Crystal  Symmetry  Method  Remark  Result
ZnO (zinc oxide)  R3m, rhombohedral  MACE-MPA-0 (machine-learned potential)  -  cell volume (hexagonal axes, Z = 9) 223.5 Å³
Y₂Se₃ (yttrium(III) selenide)  P2₁/m, monoclinic  r²SCAN+rVV10  -  cell volume (Z = 2) 288.9 Å³; volume per atom 28.89 Å³
IrBaP  P4/nmm, tetragonal  r2SCAN  -  cell volume 161.5 Å³; number of formula units Z 2; volume per atom 26.91 Å³
TiCu₂Cs₂GeO₆  P2₁/m, monoclinic  r²SCAN+rVV10  -  cell volume (24 atoms) 471.1 Å³
TaSi  Cm, monoclinic  r2SCAN  -  cell volume 2450 Å³; number of formula units Z 80; volume per atom 15.31 Å³
TiSnSr₂O₆  P4/mmm, tetragonal  MACE-MPA-0 (machine-learned potential)  -  cell volume (Z = 1) 130.1 Å³
C22H16N2  P21/c  r²SCAN+D3(BJ)  -  cell volume (80 atoms) 787.8 Å³
NbLiS₃  R-3, rhombohedral  r2SCAN  -  cell volume (hexagonal axes) 592.0 Å³; number of atoms in the cell 30
BiCa₃BrCl₂  P4/mmm, tetragonal  rVV10  -  cell volume (7 atoms) 222.0 Å³; volume per atom 31.72 Å³
Li2BaPu2O7  I4/mmm  r2SCAN  -  cell volume (24 atoms) 335.0 Å³
Fe2P-type Pd₂Ge  -  PET-MAD (a learned potential that was trained on r²SCAN), at its own relaxed structure and not DFT's  -  cell volume (Z = 3) 135.4 Å³
Ge₂SbP₃  Pnma, orthorhombic  r²SCANh  -  cell volume 600.0 Å³; number of formula units Z 4
Pt₂Hf₃SSe₉  P3m1, trigonal  rVV10  -  cell volume 363.3 Å³; number of formula units Z 1
SbS  P-3m1, trigonal  rev-vdW-DF2  -  cell volume (12 atoms) 306.6 Å³
ordered BeTe₀.₂₅S₀.₇₅  Pm, monoclinic  MACE-MPA-0+D3(BJ) (machine-learned potential)  -  cell volume 139.7 Å³; number of atoms in the cell 8
In₂Ru₈Sc₅Zr  P2/m, monoclinic  HSE06  -  cell volume 260.8 Å³; number of formula units Z 1
Zn₂AgBO₄  I-42m, tetragonal  r²SCANh  -  cell volume 165.0 Å³; number of formula units Z 2; volume per atom 10.31 Å³
(SF₃)(BF₄) (trifluorosulfonium tetrafluoroborate)  Pnma, orthorhombic  rev-vdW-DF2  -  cell volume 475.9 Å³; number of formula units Z 4; volume per atom 13.22 Å³
Pt₃BaK₂P₃  P-6m2, hexagonal  r2SCAN  -  cell volume 216.4 Å³; number of formula units Z 1
Zn₂SnMg₂Te₅  Imm2, orthorhombic  MACE-MPA-0 (machine-learned potential)  -  cell volume 701.2 Å³; number of formula units Z 2
NaTcO3  Pnma  PBEsol  -  cell volume (Z = 4) 219.8 Å³
Cd₃ZnTeSe₃  R3m, rhombohedral  LDA  -  cell volume (hexagonal axes) 647.5 Å³; number of formula units Z 3; volume per atom 26.98 Å³
O3-NaCoO2  R-3m  PBE  -  cell volume (hexagonal axes, Z = 3) 115.8 Å³
TaYB₄  P6/mmm, hexagonal  SCAN  -  cell volume 61.52 Å³; number of atoms in the cell 6; volume per atom 10.25 Å³
GaBAs₂  P3m1, trigonal  TM  -  cell volume 70.88 Å³; number of formula units Z 1; volume per atom 17.72 Å³
α′-calcium borohydride  I-42d, tetragonal  r2SCAN  -  cell volume (44 atoms) 443.1 Å³; volume per atom 10.07 Å³
ZnMg₃S₄  Pm-3m, cubic  PET-OMat-S (machine-learned potential)  -  cell volume 140.7 Å³; number of formula units Z 1
HfWO₄  Cmmm, orthorhombic  PET-OMat-S (machine-learned potential)  doubtful: it relaxed to a cell whose proportions differ from the given one's by over 8%  cell volume (Z = 2) 150.9 Å³
Au₂MgSr  Pnma, orthorhombic  r2SCAN  -  cell volume (16 atoms) 393.1 Å³
BaTe₃ (barium tritelluride)  P-42₁m, tetragonal  HSE06  -  cell volume 285.1 Å³; number of atoms in the cell 8
MgZn2O3  Cmc21  r2SCAN  -  cell volume (Z = 4) 283.7 Å³; volume per atom 11.82 Å³
SnLu₂Te  I-42d, tetragonal  r2SCAN  -  cell volume (Z = 4) 631.6 Å³